DFT results

Q: What does r2SCANh give for Ca₆GaN₅ (P6₃/mcm)?
A: The volume of the unit cell (24 atoms) is 414.0 Å³.

Task: estimate the DFT (PBEsol) result for LaFeSe₃ (Pnma).
Answer: volume of the conventional unit cell (Z = 4) 427.1 Å³ and volume per atom 21.35 Å³

Task: estimate the MACE-MPA-0 (machine-learned potential) result for Sn₂LaTaO₆ (C2/m).
Answer: cell volume (Z = 2) 317.9 Å³

Task: estimate the r2SCAN+U+rVV10 result for Ba₁₁Ti₈O₂₆(O₂) (Pmmm).
Answer: volume of the unit cell 674.9 Å³ and number of formula units Z 1

Task: estimate the SCAN result for HfTaMo₂ (Fm3̄m).
Answer: unit-cell volume (16 atoms) 271.9 Å³

Task: estimate the r2SCAN+U result for Fe₃O₂(BO₃) ludwigite (Pnma).
Answer: unit cell volume 720.0 Å³ and number of atoms in the cell 72

Q: What does PBE+D3(BJ) give for CdSnS₂ (P4/mmm)?
A: The cell volume is 88.48 Å³ and the number of formula units Z is 1.

Task: estimate the DFT (PBE) result for MgGeN₂ (R3̄m).
Answer: unit cell volume (hexagonal axes) 117.4 Å³ and number of atoms in the cell 12

Q: What does PET-OMat-S (machine-learned potential) give for Cu₃Ag (Cmmm)?
A: The cell volume V (Z = 2) is 107.2 Å³.

Task: estimate the CHGNet 0.3.0 (machine-learned potential) result for LaCuMo₂O₆ (P4/mmm).
Answer: unit-cell volume 130.7 Å³ and number of formula units Z 1

Task: estimate the LAK result for Ag₄In₂SnSb (Pmm2) (remark: doubtful: it relaxed to a cell whose proportions differ from the given one's by over 8%).
Answer: conventional cell volume 194.2 Å³ and number of atoms in the cell 8

Q: What does MACE-MPA-0 (machine-learned potential) give for PdAl2 (Fm-3m)?
A: The cell volume V (12 atoms) is 208.1 Å³.